triclinic Al<sub>4</sub>CaCuPtSr in P1 by PBEsol => cell volume 485.2 Å³, number of formula units Z 3, volume per atom 20.22 Å³
monoclinic C<sub>9</sub>H<sub>5</sub>ClFNO<sub>2</sub>S in P2<sub>1</sub>/c by r²SCAN+rVV10 => cell volume (80 atoms) 884.0 Å³
spinel CrFeO<sub>4</sub>Zn in Imma by r2SCAN => cell volume (28 atoms) 293.4 Å³
monoclinic Cs<sub>3</sub>In<sub>2</sub>KO<sub>8</sub>Sc<sub>2</sub> in C2/m by PBEsol => cell volume 506.7 Å³, number of formula units Z 2
monoclinic AgCd<sub>2</sub>InS<sub>4</sub> in Cm by r2SCAN => cell volume 400.2 Å³, number of formula units Z 2
HfTi2Ir9 in P-3m1 by LDA => cell volume 169.3 Å³, number of atoms in the cell 12
rhombohedral CdGaInO<sub>4</sub> in R3m by PBEsol => cell volume (hexagonal axes, 21 atoms) 267.2 Å³
HfZrNb2O8 in Pmm2 by PBE+D3(BJ) => cell volume 129.9 Å³, number of formula units Z 1
TiW3S6Te2 in P3m1 by BEEF-vdW => cell volume 258.6 Å³, number of atoms in the cell 12
orthorhombic AuLaOS in Cmme by vdW-DF2 => cell volume (Z = 4) 341.1 Å³, volume per atom 21.32 Å³
BeZn3SeTe2S in Pmm2 by vdW-DF3-opt2 => cell volume (8 atoms) 185.7 Å³
triclinic HInO in P-1 by vdW-DF2 => cell volume 102.0 Å³, number of formula units Z 2, volume per atom 17.00 Å³
CsRbLi4BiSb in Pmm2 by PBEsol => cell volume 245.2 Å³, number of formula units Z 1, volume per atom 30.64 Å³
ScZnAlO4 in R3m by MACE-MPA-0 (machine-learned potential) => cell volume (hexagonal axes, 21 atoms) 234.0 Å³
Bi2Zn3O6 in I-43m by HSE06 => cell volume 787.2 Å³, number of formula units Z 4
NiPdGe2 in Pmn21 by PBEsol => cell volume 116.3 Å³, number of formula units Z 2
tetragonal As<sub>7</sub>BiCu<sub>24</sub>S<sub>32</sub> in P-42m by r²SCANh => cell volume (Z = 1) 1174 Å³
Ca2Ir2O7 in Fd-3m by r2SCAN => cell volume (88 atoms) 1058 Å³
Ca2PbI6 in P-31m by r²SCAN+rVV10 => cell volume (Z = 1) 373.3 Å³
monoclinic As<sub>2</sub>BaGa<sub>2</sub> in P2<sub>1</sub>/c by PET-OMat-S (machine-learned potential) => cell volume 538.7 Å³, number of atoms in the cell 20
tetragonal AlCuNi<sub>2</sub> in P4/mmm by HSE06 => cell volume (4 atoms) 45.20 Å³
CaF2-type CoSi<sub>2</sub> by OFR2 => cell volume 150.1 Å³, number of formula units Z 4, volume per atom 12.51 Å³
orthorhombic AlGa<sub>3</sub>O<sub>10</sub>Sr<sub>4</sub> in Fmm2 by MACE-MPA-0 (machine-learned potential) => cell volume 993.8 Å³, number of formula units Z 4
hexagonal IrSi<sub>3</sub> in P6<sub>3</sub>mc by r2SCAN => cell volume (Z = 2) 123.8 Å³
Ti2(PO4)3 in R-3c by r2SCAN => cell volume (hexagonal axes) 1395 Å³, number of formula units Z 6, volume per atom 13.68 Å³
tetragonal FeO<sub>6</sub>SnSr<sub>2</sub> in I4/m by r²SCAN+U => cell volume 248.4 Å³, number of formula units Z 2
InGa2AlAs4 in I-42m by r²SCAN+rVV10 => cell volume 381.6 Å³, number of formula units Z 2, volume per atom 23.85 Å³
SmNiGa2 in Cmmm, #65 by r2SCAN => cell volume (Z = 4) 294.7 Å³
Nb3Mn2Ge3O in P63/mcm by r2SCAN => cell volume (18 atoms) 254.7 Å³
tetragonal CuFOSr in P4/nmm by SevenNet-0 (machine-learned potential) => cell volume 113.1 Å³, number of atoms in the cell 8, volume per atom 14.14 Å³
orthorhombic La<sub>2</sub>Mg in Cmcm by PET-MAD-S 1.6 (machine-learned potential) (remark: doubtful: it relaxed to a cell whose proportions differ from the given one's by over 8%) => cell volume 392.4 Å³, number of atoms in the cell 12
monoclinic As<sub>2</sub>Au<sub>2</sub>CuK<sub>3</sub> in C2/m by r2SCAN => cell volume (16 atoms) 422.6 Å³